Calculations on ZrNaRbBr6 (P-31c) with r2SCAN+rVV10 yield a size of the Na NMR quadrupolar coupling C_Q of 0.352 MHz, a highest Na NQR frequency of 0.176 MHz, a Zr-site V_zz of -0.86 ×10²¹ V/m², a η_Q(Zr) of 0.00, a size of the Zr NMR quadrupolar coupling C_Q of 3.68 MHz and a highest Zr NQR frequency of 1.10 MHz. Calculations on Zn2NiMg (I4/mmm) with r²SCAN yield a size of the Ni NMR quadrupolar coupling C_Q of 1.29 MHz, a highest Ni NQR frequency of 0.643 MHz, a Zn-site V_zz of -3.05 ×10²¹ V/m², a η_Q(Zn) of 0.00, a size of the Zn NMR quadrupolar coupling C_Q of 9.00 MHz and a highest Zn NQR frequency of 2.70 MHz. Calculations on MgLaGeF (P4/nmm) with r²SCAN yield a size of the Mg NMR quadrupolar coupling C_Q of 1.12 MHz, a highest Mg NQR frequency of 0.337 MHz, a Ge-site V_zz of 4.17 ×10²¹ V/m², a η_Q(Ge) of 0.00, a size of the Ge NMR quadrupolar coupling C_Q of 19.8 MHz and a highest Ge NQR frequency of 3.29 MHz. Calculations on Hg2OCl (C2/c) with r²SCAN yield a size of the Cl NMR quadrupolar coupling C_Q of 16.1 MHz and a highest Cl NQR frequency of 8.88 MHz. With r2SCAN+rVV10, we obtain for MnRbSbSe3 (Cmc2_1) a size of the Mn NMR quadrupolar coupling C_Q of 22.6 MHz, a highest Mn NQR frequency of 6.73 MHz, a Sb-site V_zz of -3.50 ×10²¹ V/m², a η_Q(Sb) of 0.37, a size of the Sb NMR quadrupolar coupling C_Q of 46.0 MHz and a highest Sb NQR frequency of 13.4 MHz. With r²SCAN, we obtain for CaMgZn2O4 (I-42m) a size of the Mg NMR quadrupolar coupling C_Q of 2.91 MHz, a highest Mg NQR frequency of 0.872 MHz, a Zn-site V_zz of 4.75 ×10²¹ V/m², a η_Q(Zn) of 0.00, a size of the Zn NMR quadrupolar coupling C_Q of 14.0 MHz and a highest Zn NQR frequency of 4.20 MHz. With r²SCAN, we obtain for Ta3Nb2Al (Cmmm) a size of the Al NMR quadrupolar coupling C_Q of 2.69 MHz and a highest Al NQR frequency of 0.728 MHz. With r²SCAN, we obtain for ZnAuCu2Mg2Sc2 (P-4m2) a size of the Mg NMR quadrupolar coupling C_Q of 0.783 MHz, a highest Mg NQR frequency of 0.208 MHz, a Zn-site V_zz of -0.18 ×10²¹ V/m², a η_Q(Zn) of 0.00, a size of the Zn NMR quadrupolar coupling C_Q of 0.525 MHz and a highest Zn NQR frequency of 0.157 MHz. Calculations on Cs2LiScAs2 (Ibam) with r2SCAN+rVV10 yield a size of the Li NMR quadrupolar coupling C_Q of 0.106 MHz, a highest Li NQR frequency of 0.055 MHz, a Sc-site V_zz of 3.04 ×10²¹ V/m², a η_Q(Sc) of 0.90, a size of the Sc NMR quadrupolar coupling C_Q of 16.2 MHz and a highest Sc NQR frequency of 3.16 MHz. Calculations on MnMoTi2 (P4/mmm) with r²SCAN yield a size of the Mo NMR quadrupolar coupling C_Q of 1.56 MHz, a highest Mo NQR frequency of 0.468 MHz, a Mn-site V_zz of -1.73 ×10²¹ V/m², a η_Q(Mn) of 0.00, a size of the Mn NMR quadrupolar coupling C_Q of 13.8 MHz and a highest Mn NQR frequency of 4.14 MHz. Calculations on C13H12Cl2N2OZn (P-1) with r2SCAN+rVV10 yield a size of the O NMR quadrupolar coupling C_Q of 10.3 MHz and a highest O NQR frequency of 2.92 MHz. With r2SCAN+U, we obtain for CaCoSnO4 (Imma) a size of the Co NMR quadrupolar coupling C_Q of 105 MHz, a highest Co NQR frequency of 22.0 MHz, a Sn-site V_zz of -10.0 ×10²¹ V/m² and a η_Q(Sn) of 0.77.